DFT results

Crystal & Symmetry & Case & Functional & Remark & Result \\
\hline
MnFePtNi9 & Amm2, No. 38 & - & DFT-PBEsol & - & net spin moment 0.96 μB per atom \\
Cu2SiS3 & Cmc21, No. 36 & neutral vacant S site (VS), 8b position, fractional coordinates (0.16, 0.18, 0.38), sulfur-rich conditions & DFT-r2SCAN & - & formation energy 2.65 eV \\
Hf3Pd4Ge2Si2 & Immm & - & DFT-r2SCAN & - & ρλ product along the least favorable axis 109 ×10⁻¹⁶ Ω m² \\
Lu6IrO12 & R-3, No. 148 & neutral vacant O site (VO), Wyckoff position 18f (0.03, 0.22, 0.4), in the O-rich limit & DFT-r2SCAN & - & formation energy 2.46 eV \\
HoAl3 & R-3m, No. 166 & - & DFT-r2SCAN & - & bare plasma frequency ωpl 3.90 eV; root-mean-square Fermi velocity 6.48 ×10⁵ m/s; interconnect figure of merit ρλ 22.5 ×10⁻¹⁶ Ω m²; ωp,min 3.86 eV; maximum Drude plasma frequency 3.99 eV; ρ0λ along the best axis 21.6 ×10⁻¹⁶ Ω m² \\
Hf6CuP2 & P-62m, No. 189 & - & DFT-r2SCAN & - & bare plasma frequency ωpl 3.33 eV; root-mean-square Fermi velocity 3.46 ×10⁵ m/s; interconnect figure of merit ρλ 15.9 ×10⁻¹⁶ Ω m²; ωp,min 2.36 eV; maximum Drude plasma frequency 4.70 eV; ρ0λ along the best axis 8.02 ×10⁻¹⁶ Ω m² \\
Al2Ti2Se4S3 & P-3m1, No. 164 & (0001) surface & vdW-DF3-opt2 & - & WF 7.25 eV \\
Ca2SnO4 & Cmce & holes & r2SCAN + spin-orbit coupling & - & Seebeck coefficient at room temperature and a carrier concentration of 1e+18 cm⁻³ 787 μV/K; Seebeck coefficient at room temperature and a carrier concentration of 1e+19 cm⁻³ 589 μV/K; Seebeck coefficient at room temperature and a carrier concentration of 1e+20 cm⁻³ 391 μV/K; Seebeck coefficient at room temperature and a carrier concentration of 1e+21 cm⁻³ 197 μV/K \\
MnCl2·H2O & Pnma, No. 62 & - & r2SCAN+U+rVV10 & - & energy above the convex hull 0.0 meV per atom; D_calc 2.56 g/cm3 \\
vanadium aluminium carbide MAX phase & - & under uniaxial strain of -1% in the [11-20] direction & DFT (LDA) & - & cell volume per atom 11.4 Å³/atom \\
Pb3Zn2SeSTe3 & Cm, No. 8 & - & DFT-PBEsol & doubtful & average high-frequency dielectric constant 13.18; directionally averaged long-wavelength refractive index 3.630 \\
HfNiGa4 & Cmcm & - & DFT-r2SCAN & - & CIELAB lightness 82; a* (CIELAB colour) -1; CIELAB b* 1; C* (CIELAB color) 1 \\
RaMnP2O7 & P-1, No. 2 & - & r2SCAN+U & - & C24 2.1 GPa; C25 10.2 GPa; C26 2.6 GPa; C34 1.0 GPa; C35 -7.7 GPa; C36 6.0 GPa \\
Sr2Zn2O2TeSe & P3m1 & electrons & r2SCAN + spin-orbit coupling & - & Seebeck coefficient at 600 K and a carrier concentration of 1e+18 cm⁻³ -419 μV/K; Seebeck coefficient at 600 K and a carrier concentration of 1e+19 cm⁻³ -229 μV/K; Seebeck coefficient at 600 K and a carrier concentration of 1e+20 cm⁻³ -79 μV/K \\
Sr3Lu4O9 & R3 & - & DFT-HSE06 & - & unit-cell parameter a 5.868 Å; lattice parameter c 24.80 Å; D_calc 7.455 g/cm3; ⟨dNN⟩ 2.234 Å \\
Ba3InAl2O8 & C2/m & - & DFT-r2SCAN & - & average QTAIM charge of Ba 1.59 e; average QTAIM charge of In 2.00 e; average QTAIM charge of Al 2.54 e; average QTAIM charge of O -1.48 e \\